Simulation summary

HSE06 predicts that monoclinic F$_{5}$H$_{4}$NO$_{2}$Zn$_{4}$ (space group Pm, monoclinic) has a unit cell volume (Z = 1) of 179.8 Å³.
r2SCAN gives monoclinic NaP$_{2}$SbSe$_{6}$ (space group P2$_{1}$, monoclinic) a unit cell volume of 537.2 Å³, a number of formula units Z of 2 and a volume per atom of 26.86 Å³.
PBEsol gives orthorhombic PdPtSn$_{8}$ (space group C222, orthorhombic) a unit cell volume (Z = 2) of 470.9 Å³.
PBE gives orthorhombic BaCaCl$_{2}$F$_{2}$ (space group Imma, orthorhombic) a unit cell volume of 516.5 Å³, a number of formula units Z of 4 and a volume per atom of 21.52 Å³.
r2SCAN gives tetragonal Cr$_{2}$Ga$_{4}$Sc (space group I4/mmm, tetragonal) a unit cell volume (14 atoms) of 205.1 Å³.
PBEsol predicts that hexagonal AsInRu (space group P-62m, hexagonal) has a unit cell volume of 154.5 Å³ and a number of atoms in the cell of 9.
r²SCAN+rVV10 predicts that trigonal NiTe$_{5}$Zn$_{3}$ (space group P3, trigonal) has a unit cell volume of 1948 Å³, a number of atoms in the cell of 72 and a volume per atom of 27.05 Å³.
MACE-MPA-0 (machine-learned potential) gives ZrScCo4Al2 (space group P4/mmm) a unit cell volume (Z = 2) of 219.0 Å³.